DFT results

Si2N2O in Cmc21, Al on Si's site next to a vacancy of N
functional: HSE06
remark: Al_Si–v_N(+2) can rearrange into a lower defect; Al_Si–v_N can rearrange into a lower defect; shallow levels aren't counted
most positive stable charge state: 2 e

C15b MgCu<sub>4</sub>Sn, under biaxial strain of +2% in the (001) plane, other dimensions fixed
functional: PBEsol
lowest zone-centre optic mode frequency (negative when imaginary): 69.70 cm-1

Si(001)/VPd<sub>3</sub> interface
functional: r2SCAN
interface energy per unit area: -0.86 J m⁻²

CaCuSb in P6<sub>3</sub>/mmc, (0001) surface plane, outermost layer half a layer of Ca, subsurface CuSb
functional: r2SCAN
surface energy: 0.91 J m⁻²

Cu<sub>2</sub>MnZrS<sub>4</sub> in Fmm2
functional: PBEsol
volume per atom: 19.4 Å³ per atom

Ag<sub>2</sub>TaSbO<sub>6</sub> in C2/m
functional: HSE06
calculated E<sub>g</sub> (direct): 3.09 eV

Sr<sub>7</sub>Cu<sub>8</sub>ZnO<sub>16</sub> in Cm
functional: HSE06
site magnetic moment (max.): 0.65 Bohr magnetons
saturation magnetisation μ_0M_s: 0.00 T
E(lowest non-FM order) − E(FM): -146 meV per magnetic atom

YAu<sub>4</sub>Zn<sub>2</sub> in I4/mmm
functional: r2SCAN
bulk modulus B: 125 GPa

CdI<sub>2</sub>/HfS<sub>3</sub> van der Waals heterostructure
functional: r2SCAN+rVV10 with HSE06 band edges
conduction band lineup (CdI<sub>2</sub> measured from HfS<sub>3</sub>): 1.09 eV

RaGaSiH in P3m1
functional: r2SCAN
calculated band gap: 0.88 eV

Fe<sub>3</sub>Co<sub>3</sub>Ni<sub>2</sub> in Immm
functional: r2SCAN
bare conduction-electron plasma energy E<sub>p</sub>: 6.43 eV
minimum unscreened plasma energy over polarizations: 6.31 eV
lowest-energy plasmon: 15.25 eV
−ε<sub>1</sub>/ε<sub>2</sub> at 633 nm: 0.12
total solar absorptance of an opaque surface: 36 %
light transmittance τ<sub>v</sub> of a 10 nm layer: 22 %

monoclinic C9H8AgN5O3S2 in P2_1, monoclinic
functional: r2SCAN+rVV10
E<sub>hull</sub>: 398 meV/atom
cohesion energy: 4.67 eV atom⁻¹
ρ: 2.25 g/cm³